First-principles data

We ran r²SCAN on Eu5O4(SeO3)2Cl3 in C2/m and found that its volume of the unit cell (Z = 2) is 678.0 Å³ and its volume per atom is 16.95 Å³.

When rock-salt ScSb in Fm-3m is calculated with RPBE, the volume of the unit cell is 210.6 Å³, the number of atoms in the cell is 8 and the volume per atom is 26.32 Å³.

When Kr in Fm-3m is calculated with r2SCAN+D4+SOC, the volume of the unit cell (4 atoms) is 187.8 Å³ and the volume per atom is 46.95 Å³.

When Ca2NF in R-3m is calculated with r²SCAN, the volume of the unit cell (hexagonal axes, 12 atoms) is 184.6 Å³ and the volume per atom is 15.38 Å³.

We ran PBEsol on Hg3Se2Te in Pmm2 and found that its volume of the unit cell is 367.8 Å³ and its number of atoms in the cell is 12.

We ran AM05 on orthorhombic PdS2 in Pbca and found that its volume of the unit cell (Z = 4) is 249.1 Å³.

When GeO2 in P1 is calculated with PW91, the volume of the unit cell (12 atoms) is 233.2 Å³.

When Si2C5 in Pna2_1 is calculated with PBEsol, the volume of the unit cell is 442.7 Å³ and the number of formula units Z is 4.

We ran r²SCAN on BaFe2OS2 in Pmmn and found that its volume of the unit cell is 244.0 Å³ and its number of atoms in the cell is 12.

When Rh4Ni2AlIn5 in I4/mmm is calculated with r²SCAN, the volume of the unit cell (24 atoms) is 372.3 Å³ and the volume per atom is 15.51 Å³.

When CePbAl2O6 in R32 is calculated with PBE, the volume of the unit cell (hexagonal axes, Z = 3) is 332.6 Å³.

We ran PBEsol on CaIn2BaCl6 in R3 and found that its volume of the unit cell (hexagonal axes) is 976.2 Å³, its number of atoms in the cell is 30 and its volume per atom is 32.54 Å³.

We ran r2SCAN+rVV10 on CdGe5Br12 in C2/m and found that its volume of the unit cell is 1047 Å³, its number of atoms in the cell is 36 and its volume per atom is 29.07 Å³.

We ran SCAN on alpha-Ta and found that its volume of the unit cell is 35.03 Å³, its number of atoms in the cell is 2 and its volume per atom is 17.51 Å³.

When Ag2Sb4Te3 in P-3m1 is calculated with r²SCAN, the volume of the unit cell is 248.7 Å³, the number of atoms in the cell is 9 and the volume per atom is 27.63 Å³.

We ran r²SCAN on Ca2Cu5N3 in Cmmm and found that its volume of the unit cell (20 atoms) is 336.0 Å³ and its volume per atom is 16.80 Å³.

We ran HSE06 on AgInSn in C2/m (remark: doubtful: it relaxed to a cell whose proportions differ from the given one's by over 8%) and found that its volume of the unit cell (12 atoms) is 299.7 Å³.

When Y2SnSe4 in Fd-3m is calculated with r2SCAN+rVV10, the volume of the unit cell (56 atoms) is 1718 Å³.

When Cu2Zn10H in P-3m1 is calculated with PBEsol, the volume of the unit cell (Z = 1) is 165.6 Å³ and the volume per atom is 12.74 Å³.

We ran r²SCAN on CsYSe2 in P6_3/mmc and found that its volume of the unit cell is 260.3 Å³ and its number of atoms in the cell is 8.

When Be in P6_3/mmc is calculated with r²SCAN, the volume of the unit cell is 16.01 Å³ and the number of atoms in the cell is 2.

When Hg3SnS2Te2 in P4/mmm is calculated with PBEsol, the volume of the unit cell is 198.4 Å³, the number of formula units Z is 1 and the volume per atom is 24.80 Å³.

We ran PBEsol on Ba4SSe3 in R-3m and found that its volume of the unit cell (hexagonal axes) is 821.4 Å³ and its number of formula units Z is 3.

When Zn5Se4S in R3m is calculated with HSE06, the volume of the unit cell (hexagonal axes) is 675.9 Å³ and the number of atoms in the cell is 30.